Computed values

RhBi4 (Fddd) was studied in r2SCAN+rVV10, where its volume of the conventional unit cell (120 atoms) equals 3725 Å³.

Within GFN1-xTB (tight binding), orthorhombic Ga3AlPAs3 (Pmm2, #25) is found to have a volume of the conventional unit cell of 184.7 Å³ and a number of formula units Z of 1.

Within r2SCAN meta-GGA, orthorhombic Ag2BiCu2Pd2O8 (Fmmm, #69) is found to have a volume of the conventional unit cell (60 atoms) of 901.2 Å³.

cubic cesium potassium aluminum hydride Cs2KAlH6 (Fm-3m, #225) was studied in DFT (PBEsol), where its volume of the conventional unit cell (40 atoms) equals 665.5 Å³.

rhombohedral lead tin sulfide PbSnS2 (R-3m, #166) was studied in r2SCAN+rVV10+SOC, where its volume of the conventional unit cell (hexagonal axes, Z = 3) equals 300.0 Å³.

Within r2SCAN meta-GGA, pašavaite (Pd3Pb2Te2) is found to have a volume of the conventional unit cell of 342.9 Å³ and a number of atoms in the cell of 14.

Within PET-MAD-S 1.6+D3(BJ) (machine-learned potential), monoclinic indium gallium aluminum telluride InGaAlTe3 (Cm, #8) is found to have a volume of the conventional unit cell (Z = 4) of 775.4 Å³.

Within r2SCAN meta-GGA, cubic cadmium manganese rhenium oxide Cd2MnReO6 (Fm-3m, #225) (remark: doubtful) is found to have a volume of the conventional unit cell of 469.6 Å³ and a number of formula units Z of 4.

B2 cesium bromide was studied in DFT (PBEsol), where its volume of the conventional unit cell (Z = 1) equals 76.62 Å³ and its volume per atom equals 38.31 Å³.

Within r2SCAN meta-GGA, rhombohedral bismuth copper selenide BiCu3Se3 (R-3, #148) is found to have a volume of the conventional unit cell (hexagonal axes, 42 atoms) of 882.8 Å³.

tetragonal MgO (magnesium oxide) (P4_2/mnm, #136) was studied in DFT (PBEsol), where its volume of the conventional unit cell (8 atoms) equals 99.26 Å³.

Within GFN1-xTB (tight binding), rhombohedral indium gallium phosphide In4Ga3P7 (R3m, #160) is found to have a volume of the conventional unit cell (hexagonal axes) of 1026 Å³ and a number of atoms in the cell of 42.

Co2IrCu3Al3 (Fmm2) was studied in DFT (PBEsol), where its volume of the conventional unit cell equals 434.7 Å³ and its number of atoms in the cell equals 36.

Within MACE-MPA-0 (machine-learned potential), Zr5SiSb3 (P63/mcm) is found to have a volume of the conventional unit cell (18 atoms) of 379.5 Å³.

Within r2SCAN+rVV10, CsRb2O (C2/c) is found to have a volume of the conventional unit cell (16 atoms) of 754.6 Å³.

marcasite-type FeSe2 (Pnnm) was studied in r2SCAN meta-GGA (remark: doubtful), where its volume of the conventional unit cell equals 98.65 Å³ and its number of atoms in the cell equals 6.